First-principles data

r2SCAN with HSE06 band edges gives substitutional magnesium on the cadmium site (Mg(Cd)) in rock-salt CdO (at the chemical potential limit most favorable to the defect) a formation energy in the +2 charge state with the Fermi level at the valence band maximum of 0.88 eV. DFT (r2SCAN) predicts that hexagonal CaPd2Pt3 (#191) has an average imaginary part of the interband relative permittivity (800–2500 nm) of 43.